Computed values

NaSrYWO6 (P21); HSE06; calculated band gap 4.46 eV
Na<sub>2</sub>TlPaTe<sub>4</sub> (sodium thallium protactinium telluride) (P2/m); r2SCAN+rVV10; calculated band gap 0.36 eV
C9S (C2/m); HSE06; calculated band gap 0.97 eV
Pb2CoPuO6 (C2/m); r2SCAN+U; calculated band gap 0.77 eV
intermetallic Sr<sub>2</sub>Sn (Pnma); HSE06; calculated band gap 0.59 eV
YFe<sub>2</sub>Ga<sub>2</sub>B (yttrium iron gallium boride) (P4/mmm); r2SCAN; calculated band gap 0.00 eV
Ba<sub>2</sub>Rh<sub>3</sub>IrSb<sub>4</sub> (barium rhodium iridium antimonide) (P-4m2); HSE06; calculated band gap 0.00 eV
intermetallic RhNi<sub>2</sub>Cu<sub>2</sub>Al<sub>5</sub> (P4mm), -0.5% biaxial strain in the (001) plane; AM05; calculated band gap 0.00 eV